At the SevenNet-l3i5 (machine-learned potential) level, SnSi3 in Fmm2, No. 42 shows a volume of the conventional unit cell of 399.9 Å³, a number of formula units Z of 4 and a volume per atom of 24.99 Å³.
According to PET-OMat-S (machine-learned potential), VTaNbC3 in P-3m1 has a volume of the conventional unit cell of 127.2 Å³ and a number of atoms in the cell of 12.
At the DFT-PBEsol level, TaNb5W4Al2 in I4mm, No. 107 shows a volume of the conventional unit cell of 396.1 Å³, a number of formula units Z of 2 and a volume per atom of 16.51 Å³.
According to DFT-r2SCAN, Sb3Te2 in C2/m has a volume of the conventional unit cell of 322.6 Å³ and a number of atoms in the cell of 10.
According to DFT-PBEsol, Ca8Si19O40F12 in P1, No. 1 has a volume of the conventional unit cell (Z = 1) of 1097 Å³ and a volume per atom of 13.89 Å³.
At the optB86b-vdW level, (NO2)PtF6 in Cmmm, No. 65 shows a volume of the conventional unit cell of 261.8 Å³ and a number of atoms in the cell of 20.
According to PET-MAD-S 1.6 (machine-learned potential), LaOs4Bi12 in Im-3, No. 204 has a volume of the conventional unit cell (Z = 2) of 920.4 Å³.
According to DFT-PBEsol, Ga3BSb4 in R3m has a volume of the conventional unit cell (hexagonal axes) of 630.2 Å³ and a number of atoms in the cell of 24.
At the DFT (LDA) level, FeSb2 in Pnnm, No. 58 shows a volume of the conventional unit cell of 115.0 Å³, a number of formula units Z of 2 and a volume per atom of 19.16 Å³.
At the PET-MAD-S 1.6 (machine-learned potential) level, LaYBi in P4/nmm, No. 129 shows a volume of the conventional unit cell of 193.1 Å³ and a number of formula units Z of 2.
At the DFT-r2SCAN level, Sr4Bi2PN in Amm2, No. 38 shows a volume of the conventional unit cell of 494.8 Å³, a number of formula units Z of 2 and a volume per atom of 30.93 Å³.
According to r²SCAN+rVV10, RuNi2Cu in R3m, No. 160 has a volume of the conventional unit cell (hexagonal axes) of 139.3 Å³ and a number of atoms in the cell of 12.
According to DFT-r2SCAN, CsAuF4 in Pm-3m has a volume of the conventional unit cell of 564.8 Å³, a number of formula units Z of 3 and a volume per atom of 31.38 Å³.
At the DFT-r2SCAN level, Zr2SiN4 in Fd-3m, No. 227 shows a volume of the conventional unit cell of 661.4 Å³ and a number of atoms in the cell of 56.
At the PET-OMat-S (machine-learned potential) level, Rb2SrSnTe4 in I-42m, No. 121 shows a volume of the conventional unit cell (16 atoms) of 655.6 Å³.
According to PET-MAD-S 1.6+D3(BJ) (machine-learned potential), LiBiI4 in Imma, No. 74 has a volume of the conventional unit cell (Z = 4) of 887.9 Å³ and a volume per atom of 36.99 Å³.
According to MACE-MPA-0 (machine-learned potential), LiMgH3 in R3c, No. 161 has a volume of the conventional unit cell (hexagonal axes) of 287.3 Å³ and a number of formula units Z of 6.
According to DFT-r2SCAN, Sc3Ni2CuZn3 in P-62m has a volume of the conventional unit cell of 139.6 Å³, a number of atoms in the cell of 9 and a volume per atom of 15.51 Å³.
According to DFT-PBEsol, La2MgSi2S2 in R-3m, No. 166 has a volume of the conventional unit cell (hexagonal axes, Z = 3) of 445.4 Å³ and a volume per atom of 21.21 Å³.
At the DFT (LDA) level, Sr2SeTe in R-3m, No. 166 shows a volume of the conventional unit cell (hexagonal axes) of 380.1 Å³ and a number of formula units Z of 3.
At the PET-OMAD-S (machine-learned potential) level, Bi4ZnCdS8 in I-4, No. 82 shows a volume of the conventional unit cell (28 atoms) of 717.1 Å³ and a volume per atom of 25.61 Å³.
According to DFT-r2SCAN, LuScGe2O7 in C2, No. 5 has a volume of the conventional unit cell (22 atoms) of 284.2 Å³ and a volume per atom of 12.92 Å³.
According to DFT (LDA), In4GeSb2Se in I-42m, No. 121 has a volume of the conventional unit cell (16 atoms) of 490.1 Å³ and a volume per atom of 30.63 Å³.
According to rVV10, LiSO3F in C2/m, No. 12 has a volume of the conventional unit cell (24 atoms) of 303.7 Å³.
According to PET-OMat-S (machine-learned potential), CdScPdNi in P-43m, No. 215 has a volume of the conventional unit cell (Z = 4) of 268.1 Å³ and a volume per atom of 16.76 Å³.
At the DFT-PBEsol level, PdNi in R-3m, No. 166 shows a volume of the conventional unit cell (hexagonal axes, 6 atoms) of 76.20 Å³.
At the DFT-r2SCAN level, Ba3Ru2O9 in R-3m, No. 166 shows a volume of the conventional unit cell (hexagonal axes) of 578.3 Å³ and a number of formula units Z of 3.
According to DFT-PBEsol, BaScPdCd in R3m, No. 160 has a volume of the conventional unit cell (hexagonal axes) of 337.4 Å³ and a number of atoms in the cell of 12.
At the DFT-PBEsol level, ReW2Ni12 in I4/m, No. 87 shows a volume of the conventional unit cell (30 atoms) of 336.2 Å³.
At the DFT-PBE level, Rh3As2 in P-4m2, No. 115 shows a volume of the conventional unit cell of 78.90 Å³ and a number of formula units Z of 1.
According to PET-OMAD-S (machine-learned potential), Pb3NBi in Pm-3m, No. 221 has a volume of the conventional unit cell of 128.1 Å³ and a number of atoms in the cell of 5.
According to DFT-r2SCAN, Sr2ZnO2(SO4) in P2_1, No. 4 has a volume of the conventional unit cell of 291.6 Å³, a number of formula units Z of 2 and a volume per atom of 14.58 Å³.